Calculated properties

CdLiNaO2 (C2/m, no. 12) by evGW0@r2SCAN -> calculated direct band gap 2.778 eV
C4H8I4Sn (P-42_1c, no. 114), +0.5% biaxial strain in the (110) plane by optPBE-vdW -> elastic strain energy -0.015 meV per atom, direction-averaged in-plane stress σ_ip (positive for tension) 0.092 GPa
Sc12Ni6Ga (Im-3) by DFT-r2SCAN -> electric field gradient V_zz at Sc -1.61 ×10²¹ V/m², asymmetry parameter η of the Sc EFG tensor 0.56, Sc quadrupolar coupling constant C_Q (absolute value) 8.55 MHz, highest-frequency Sc NQR line 1.77 MHz, electric field gradient V_zz at Ni -7.16 ×10²¹ V/m², asymmetry parameter η of the Ni EFG tensor 0.78
Cs3SbS4 (Pnma) by DFT-HSE06 -> high-frequency relative permittivity 3.49, index of refraction (n) 1.87, birefringence δ 0.014, sub-gap reflectivity R 0.092, electronic polarisability 31.0 Å³ per formula unit
ZnMgSe2 (Pmc2_1, no. 26) by revPBE0 -> calculated direct band gap 3.707 eV
olivine-type SnCa2S4, hole-type charge carriers by HSE06 with spin–orbit coupling -> maximum PF/τ at 300 K 7.2 ×10¹⁰ W/(m K² s), maximum PF/τ at 600 K 18 ×10¹⁰ W/(m K² s)
Be2Ge2AsP3 (C2), electrons by HSE06 with spin–orbit coupling -> thermoelectric power at 300 K and a carrier density of 1e+18 cm⁻³ -435 uV/K, thermoelectric power at 300 K and a carrier density of 1e+19 cm⁻³ -245 uV/K, thermoelectric power at 300 K and a carrier density of 1e+20 cm⁻³ -97 uV/K, thermoelectric power at 300 K and a carrier density of 1e+21 cm⁻³ -37 uV/K
CoVNb (Imma, no. 74) by DFT-r2SCAN (remark: metallic, and in good metals electrons carry most of the heat) -> Pugh's ratio B/G 2.41, longitudinal sound velocity v_L 6.22 km/s, transverse elastic wave velocity v_t 3.22 km/s, average sound velocity 3.60 km/s, Debye characteristic temperature 447 K, minimum lattice thermal conductivity 1.2 W/(m·K)
wurtzite GaN (P6_3mc, no. 186), Li_{Ga}–Li_{Ga} center by DFT-HSE06 (remark: the host may rearrange around Li_Ga–Li_Ga(0)) -> binding energy of the complex for Li_{Ga}× + Li_{Ga}× ⇌ (Li_{Ga}–Li_{Ga})× (energy released on pairing) 1.80 eV
Sn3Mo4Hf4ScB12 (P-3m1, no. 164) by DFT-PBEsol -> magnetization M 0.00 μB/atom
V2Co2Pd (P4/mbm) by DFT-r2SCAN -> Co quadrupolar coupling constant C_Q (absolute value) 43.3 MHz, highest-frequency Co NQR line 9.12 MHz, electric field gradient V_zz at Pd 1.00 ×10²¹ V/m², asymmetry parameter η of the Pd EFG tensor 0.00, Pd quadrupolar coupling constant C_Q (absolute value) 16.0 MHz, highest-frequency Pd NQR line 4.80 MHz
Sc2CaTe4 (P2/m, no. 10) by r2SCAN+rVV10 -> calculated direct band gap 0.44 eV, calculated band gap with SOC 0.17 eV
InNi4Zr (F-43m, no. 216) by DFT-r2SCAN -> unscreened intraband plasma energy 3.09 eV, position of the lowest plasmon resonance 14.29 eV, −ε′/ε″ (633 nm) 0.13, solar absorptance of an opaque sample 39 %, visible light transmittance of a 10 nm film 23 %, interband ε_2 averaged over 800–2500 nm 46
ZnNpF6·3H2O (C2/c, no. 15) by DFT-r2SCAN -> shortest O–H distance 0.97 Å, shortest H–F distance 1.68 Å, shortest Zn–F distance 2.00 Å, shortest Np–F distance 2.23 Å
In16Co3Y4 (P4/mmm, no. 123) by DFT-r2SCAN -> occupation n_4d per Y atom 2.3, centre of gravity of the occupied Y 4d states with respect to the Fermi energy -2.35 eV, occupation n_3d per Co atom 8.0, centre of gravity of the occupied Co 3d states with respect to the Fermi energy -1.41 eV, occupation n_5s per In atom 1.1, centre of gravity of the occupied In 5s states with respect to the Fermi energy -5.85 eV
Y4O4S3 (Amm2, no. 38), at 600 K by DFT-r2SCAN -> phononic part of the thermal conductivity 3.6 W/(m·K), isotopically pure lattice thermal conductivity 3.6 W/(m·K), κ_L at 100 nm grain size 2.9 W/(m·K), thermal diffusivity α (lattice only) 1.5 mm²/s, isochoric heat capacity Cv 2.34 MJ/(m³ K), heat-capacity-weighted relative anharmonic linewidth (% of phonon frequency) 3.3